Zr3NbN4 (Pm-3m) by DFT-r2SCAN (remark: doubtful: the cell and its end members may not have kept one structure) -> alloy formation enthalpy from the Fm3̄m parent compounds ZrN and NbN 11.79 meV/atom